Computed values

| crystal | symmetry | functional | result | expt. |
|---|---|---|---|---|
| Ti2NdLiO6 | Pmc2_1, #26 | r2SCAN meta-GGA | shear modulus μ 72 GPa; E 185 GPa | - |
| Ta2SeS2 | P21/m | r2SCAN meta-GGA | heat of formation -1.07 eV atom⁻¹ | - |
| NpAc3O7 | Cmcm, #63 | r2SCAN meta-GGA | abs(m_spin) on Np (SOC) 1.68 μB; total spin magnetic moment with spin-orbit coupling 1.85 μB per formula unit | - |
| Hg6Si2O7 | C2/m, #12 | r2SCAN meta-GGA | conduction-band effective mass at 29° from [101] 0.67 m_e; m_e*[010] 0.75 m_e; conduction-band effective mass at 9° from [10−1] 1.7 m_e | - |
| HfRb2Br2Cl4 | I4/mmm, #139 | r²SCAN+rVV10 shifted to the HSE06 gap | long-wavelength limit of the optical refractive index n_∞ 1.80; ε_inf 3.23; index of refraction n for 589 nm light 1.84; birefringence in the long-wavelength limit 0.036; birefringence at 589 nm 0.043; V-number 29 | - |
| tetragonal β-Bi2O3 | - | HSE06 hybrid DFT | computed minimum direct band gap 2.68 eV; computed band-gap energy (incl. SOC) 2.49 eV; computed minimum direct band gap with spin-orbit coupling 2.49 eV | band gap 2.58 eV (β, tetragonal), band gap 2.58 eV (β, indirect) |
| AlPt3 | Pm-3m, #221 | r2SCAN meta-GGA | first-stage gravimetric Al uptake capacity 2.2 % | - |
| Pd3LaP2 | C2/m, #12 | r2SCAN meta-GGA | ρλ figure of merit along the worst transport axis 42.3 ×10⁻¹⁶ Ω m² | - |